DFT results

Calculations on K4PbF6 (R-3c) with DFT-HSE06 yield a theoretical band gap of 6.15 eV.

Calculations on the (010) surface of CaPdIn4 (Cmcm) (ending in half a plane of In over In) with DFT-r2SCAN yield a surface energy of 0.81 J/m².